Compound  Symmetry  Case  experiment  Method  Remark  Result
barium iodide  Fm-3m  -  -  r²SCAN+rVV10  -  lowest optical vibration 82 cm⁻¹; top vibration frequency 121 cm⁻¹
ZrSrBaGeO6  F-43m  La incorporated on the Ba sublattice (La_{Ba}), 1 in 4  -  LDA  doubtful: it includes the strain energy of another functional's geometry  substitution energy 0.8 eV
calcium iodate  P-3  -  Ca(IO3)2 (lautarite, P21/c): density 4.59 g/cm³ (single crystal, natural crystal)  r²SCAN+rVV10  -  density 4.92 g/cm³; energy above competing phases 40 meV/atom; cohesive energy 3.61 eV/atom
CuRb2Sb  C2/m  -  -  HSEsol  -  formation energy -0.3 eV per atom
MoMn2B  Cmcm  -  -  r2SCAN  -  largest atomic moment 2.40 μB; magnetisation 0.00 T; size of the spin polarisation at Fermi level 0.0 %; lead of parallel spins over the best other order -59 meV per magnetic atom
LuZn2Al2  Cmmm  -  -  r2SCAN  -  shear modulus 58 GPa; Young's modulus 143 GPa
carbon  Fd-3m  -1.6% biaxial strain in the (001) plane  unstrained C (diamond, Fd-3m): electron mass 0.386 m_e (single crystal, conductivity, time-resolved cyclotron resonance)  PBEsol  -  mean electron effective mass 0.39 electron masses
SnRhLi2  F-43m  -  -  PBEsol  -  net magnetic moment 0.0 μB per atom